Calculated properties

Calculations on FeSi-type chromium monogermanide with HSE yield a computed band gap of 0.0 eV. Calculations on Br1 Rb3 Te1 (Pnma, no. 62) with r2SCAN+rVV10 yield a nearest neighbours (Rb–Br) of 3.25 Å and a nearest neighbours (Rb–Te) of 3.54 Å.